Calculated properties

* Br6 Cd1 Rb2 Sn1 (R3̄): r2SCAN+rVV10 effective mass of holes in the a–b plane 0.74 m0, m_h* along c 0.77 m0
* Br2 O1 Sr2 (Ibam), phosphorus on the oxygen site, 1 of 6 replaced: HSE (remark: doubtful) computed widest band gap in the vicinity of the Fermi level 1.505 eV
* ditungsten pentoxide (W₂O₅) (Cmmm): r²SCAN enthalpy of formation -2.19 eV/atom; vs experiment: W2O5 (phase not stated): formation enthalpy -2.093 eV/atom (298 K)
* Zn7Al5 (C2/m): r²SCAN CIELAB lightness L* 95, redness (a*) 0.00, CIE 1976 b* coordinate 0.00, colour coordinate C* (CIELAB) 1
* Ag2 Se4 Sn1 Sr1 (I4̄2m): r²SCAN average volume per atom 27.1 Å3/atom
* Bi1 O6 Ru1 Sc1 (P3̄1c): r²SCAN average volume per atom 12.5 Å3/atom
* InTe glass (atomic ratio In:Te = 12:88): r²SCAN (remark: a learned potential made the glass) ε_s 43.618
* AgAsS2 (R-3): r²SCAN ε_s 11.5
* Ru2 Si1 Zn1 (Cmcm): r²SCAN R at λ = 450 nm 45 %, R at λ = 550 nm 39 %, R at λ = 633 nm 32 %, R at λ = 650 nm 35 %
* Fe2 O7 V2 (C2/m): r2SCAN+U m_h* (∥ b) 4.3 m0, effective hole mass parallel to a 6.2 m0
* Hf4CuZn (P4/mmm), Pt substituting for Cu, 1 in 4: BEEF-vdW density of states within about 0.4 eV of the Fermi energy 0.670 states/eV per atom
* Cu2 Ge1 Se1 Te2 (Imm2): r²SCAN density ρ 5.86 g cm⁻³, energy relative to competing phases 30 meV per atom, electronic density of states at the Fermi level N(E_F) 0.21 per eV per atom
* ordered In₀.₅Al₀.₅N (Pna2₁), (1 1 0) slab, In-terminated, with N beneath, from the bulk band edges: HSE surface ionisation energy 6.16 eV
* Pt1 Sr1 (Cmcm): r²SCAN B_0 54 GPa
* hafnon (hafnium orthosilicate), complex formed by boron on the silicon site and nitrogen on the oxygen site: PBE0 (remark: B_Si–N_O(+4) has rearranged away from the named sites) (+4/+3) level relative to the valence band maximum 1.48 eV
* Ba1 Ca5 Te6 (C2/m), lanthanum on the calcium site, Wyckoff position 4g (0, 0.33, 0): r2SCAN+rVV10 with HSE06 band edges (remark: further charges may be stable) (+1/0) level's depth below the conduction band minimum 0.04 eV
* Pt1 Rh2 V1 (P4/mmm): r²SCAN principal component of the electric field gradient at the vanadium site 0.13 ×10²¹ V/m², EFG asymmetry parameter η at the V site 0.00, magnitude of C_Q(V) 0.169 MHz, highest ν_NQR(V) 0.036 MHz, principal component of the electric field gradient at the rhodium site -2.49 ×10²¹ V/m²
* Ag1 Cr1 Hf1 S4 (P2/m): r²SCAN d_NN(Cr–S) 2.43 Å, d_NN(Ag–S) 2.52 Å, d_NN(Hf–S) 2.52 Å
* S3 Ta2 (P6₃22): r²SCAN mean vibrational wavenumber of the Ta sublattice 151 cm-1, mean vibrational wavenumber of the S sublattice 323 cm-1
* Ag4AuO4 (I4/m): r²SCAN total DOS at the Fermi energy calculated with SOC 0.44 per eV per atom
* Al1 La1 Mn1 Ni3 (P6̄m2): r2SCAN+SOC Ni orbital moment for magnetization along the c axis 0.020 μ_B, orbital moment of Ni for a-axis magnetisation 0.017 μ_B
* CrAl3 (C2/m): r²SCAN maximum spin moment within an atomic sphere 2.76 μ_B
* HfSnSi2O7 (C2), Hf on Si's site: r2SCAN with HSE06 band edges (remark: further charges may be stable) (0/-2) level relative to the valence band maximum 3.03 eV, (0/-2) level's depth below the conduction band minimum 1.13 eV
* Ba2Pd4ZnAs3 (P-4m2): r²SCAN hyperbolic spectral bandwidth Δ(ħω) 0.00 eV, absorptive part ε_2 of the interband dielectric function averaged from 800 to 2500 nm 24